DFT results

Crystal	Symmetry	Case	Theory	Result
ZnS	F-43m	As migration by the interstitial mechanism, zinc-blende, charge -1	r2SCAN	migration barrier (in all three dimensions) 0.59 eV
α-nickel(II) orthosilicate	-	migration of the Ni vacancy, ion charge: 2, path: the easiest	r2SCAN+U on a learned potential's paths	migration barrier 1.02 eV